Compound, Space group, Method, Result
ordered Ge0.5Si0.5, "P-6m2, no. 187", DFT (r2SCAN), ordinary refractive index 3.518; n_c 3.693
protactinium americium oxide (Pa2Am4O11), "C2, no. 5", DFT (r2SCAN), net magnetization 1.15 T